Simulation summary

Formula, Symmetry, Case, Method, Heat-carrier mean free path (median) [nm], Median v_g of heat-carrying phonons [km s⁻¹], Median phonon scattering time for heat-carrying modes [ps]
BaSb, P-62m, at 300 K, r2SCAN+rVV10, 27, 1.6, 15